Calculated properties

1. Zr2Ti3VO2 (Imm2), -1.2% uniaxial strain along [010]: DFT-PBEsol frequency of the lowest Γ-point optical mode (negative values denote imaginary frequencies) 142.5 cm⁻¹
2. β-Ca2SiO4 (P21/c): GW (G0W0 from r²SCAN) calculated minimum direct energy gap 7.85 eV, quasiparticle weight at the valence band maximum 0.79, quasi-particle pole strength at the conduction band bottom 0.86
3. Ti$_{2}$PdPtGa$_{2}$ (P-6m2): DFT-r2SCAN logarithmic derivative of the magnetic moment with respect to volume 3.14, bulk modulus (K) 153 GPa
4. Cd2Sn2PSb3 (C2): DFT-PBEsol V/N 31.7 Å^3/atom
5. amorphous 69.3ZnO-30.7In$_{2}$O$_{3}$ (mol%): r²SCAN+rVV10 (remark: a learned potential made the glass) k$_{min}$(300 K) in the Cahill-Pohl model 0.91 W m-1 K-1, κ$_{min}$ (Cahill-Pohl, high-T limit) 1.0 W m-1 K-1, v$_{L}$ 5.13 km/s, v$_{T}$ 2.46 km/s
6. RhIrBr6 (C2): r²SCAN+rVV10 conduction-band mass along the layers 3.4 mₑ, electron effective mass for density of states calculations 4.0 mₑ, CB effective density of states at 300 K 2e+20 per cm³, energy separation between the two lowest conduction bands 0.13 eV, hole effective mass 1.9 mₑ, intralayer hole effective mass 1.6 mₑ
7. Sc2TiZn (P4/mmm): BLYP DOS within ~0.2 eV of E$_{F}$ 1.129 states/eV per atom, average band velocity magnitude at E$_{F}$ 1.959 10⁵ m/s
8. Ni4As3SeS4 (R3): r²SCAN + SOC spin magnetization μ₀M 0.06 T
9. Pu$_{2}$HCl$_{3}$ (C2/m): r²SCAN+U V/N 24.8 Å^3/atom
10. C$_{16}$H$_{8}$In$_{2}$O$_{10}$ (I4$_{1}$22): r²SCAN+rVV10 distance between the nearest hydrogen and oxygen atoms 0.96 Å, distance between the nearest hydrogen and carbon atoms 1.08 Å, distance between the nearest carbon and oxygen atoms 1.26 Å, smallest carbon–carbon separation d$_{min}$ 1.39 Å, distance between the nearest indium and oxygen atoms 2.11 Å
11. TiMnSe$_{4}$ (C2/m): PBEsol+DMFT largest paramagnetic-state d-shell local moment at long times 3.145 Bohr magnetons, largest instantaneous d-electron local moment 3.381 Bohr magnetons
12. Ag$_{4}$CuAu$_{3}$P$_{4}$ (I-42m): DFT-PBEsol calculated energy gap 0.00 eV
13. Mg6ZnGa2 (C2/m): DFT-r2SCAN incompressibility 48 GPa
14. CsKMn2Cl6 (C2/c): r²SCAN+U+rVV10 unsigned quadrupole coupling constant (QCC) of K 1.05 MHz, K NQR frequency ν$_{NQR}$ (highest line) 0.527 MHz, principal component of the electric field gradient at the manganese site 3.83 ×10²¹ V/m², (V$_{xx}$ − V$_{yy}$)/V$_{zz}$ at the Mn site 0.84, unsigned quadrupole coupling constant (QCC) of Mn 30.6 MHz, Mn NQR frequency ν$_{NQR}$ (highest line) 8.30 MHz
15. Nb$_{2}$CAs MAX phase (P6$_{3}$/mmc): DFT-PBEsol G$_{iso}$ 128 GPa, polycrystalline Young's modulus E 323 GPa, isotropic Poisson's ratio 0.259, c$_{11}$ 354 GPa, c$_{12}$ 117 GPa, c$_{13}$ 180 GPa
16. VFe14Zn (Cmmm): DFT-r2SCAN smallest iron–iron separation d$_{min}$ 2.46 Å, distance between the nearest iron and zinc atoms 2.49 Å, distance between the nearest vanadium and iron atoms 2.49 Å
17. VIrP (Pnma): r²SCAN shifted to the HSE06 gap long-wavelength refractive index 5.25, ion-clamped dielectric constant 27.5, index of refraction n for 589 nm light 5.06, long-wavelength refractive-index anisotropy 0.398, birefringence at 589 nm 1.018, E$_{onset}$ (direct absorption, α = 1/μm) 0.93 eV
18. VSeI (I-4m2): r²SCAN+rVV10 energy above the convex hull 16 meV/atom, atomisation energy per atom 3.89 eV atom⁻¹, mass density 5.47 g/cm³, formation enthalpy with spin-orbit coupling -0.854 eV atom⁻¹
19. AlLa3S7Zn (P6_3, no. 173), at 300 K: DFT-r2SCAN lattice thermal conductivity κ$_{L}$ 1.8 W m-1 K-1, κ$_{lat}$ without phonon-isotope scattering 1.8 W m-1 K-1, lattice thermal conductivity including grain-boundary scattering (100 nm grains) 1.3 W m-1 K-1, phonon thermal diffusivity 1.1 mm²/s, isochoric heat capacity per unit volume 1.61 MJ/(m³ K), heat-capacity-weighted relative anharmonic linewidth (% of phonon frequency) 1.8
20. platinum(110) [Fm-3m] on top of calcium stannate (010) [Pnma], lattice match 4: r²SCAN+rVV10 with HSE06 band edges (remark: this method failed a lab check: a barrier's change between two metals on one substrate) n-type Schottky barrier height 1.67 eV, p-type Schottky barrier height 2.54 eV
21. Ta3Ni (Pm-3n): r²SCAN+rVV10 V/N 16.1 Å^3/atom
22. SrTaNiAs2 (I-4m2): DFT-r2SCAN incompressibility 79 GPa
23. Y$_{2}$NiAs$_{2}$ (P6$_{3}$/mmc): DFT-r2SCAN distance between the nearest nickel and arsenic atoms 2.36 Å, distance between the nearest yttrium and arsenic atoms 2.89 Å
24. RbAlPH (P63mc), +3% biaxial strain in the (0001) plane: DFT-HSE06 (remark: without LO-TO splitting) highest phonon wavenumber at q = 0 (without LO–TO splitting) 1699 cm⁻¹